DFT-LDA gives Sn2SeTe [P4/nmm] a unit cell volume of 228.5 Å³ and a number of formula units Z of 2.

r2SCAN meta-GGA predicts that Ni2Rh4Zn [C2/m, No. 12] has a conventional cell volume of 180.6 Å³ and a number of formula units Z of 2.

GGA-PBEsol predicts that Al4N2PAs [P-42m, No. 111] has a volume of the unit cell (Z = 1) of 121.3 Å³.

GGA-PBE predicts that diantimony trioxide [I2_13, No. 199] has a cell volume of 829.0 Å³, a number of formula units Z of 4 and a volume per atom of 41.45 Å³.

GGA-PBEsol gives Cd4SeSPo2 [Fmm2, No. 42] a cell volume of 1009 Å³, a number of formula units Z of 4 and a volume per atom of 31.52 Å³.

MACE-MPA-0 (machine-learned potential) predicts that SrCd2As2 [P-3m1, No. 164] has a volume of the conventional unit cell of 132.3 Å³ and a number of atoms in the cell of 5.

r2SCAN meta-GGA gives calcium orthotellurate [R-3, No. 148] a unit-cell volume (hexagonal axes, 60 atoms) of 844.2 Å³.

GGA-PBEsol predicts that MgHf2 [R-3m, No. 166] has a cell volume (hexagonal axes, 9 atoms) of 197.6 Å³ and a volume per atom of 21.96 Å³.

r2SCAN meta-GGA predicts that BaCu4N2 [P-1, No. 2] has a volume of the unit cell (Z = 6) of 617.8 Å³.

PET-OMat-S (machine-learned potential) predicts that Ba2PCl [R-3m] has a unit cell volume (hexagonal axes) of 436.5 Å³ and a number of atoms in the cell of 12.

MACE-MPA-0 (machine-learned potential) predicts that NaZnCdInS4 [P1] has a cell volume V of 200.6 Å³, a number of atoms in the cell of 8 and a volume per atom of 25.08 Å³.

r2SCAN+SOC gives YAgS2 [P-421m] a cell volume V (Z = 2) of 175.3 Å³.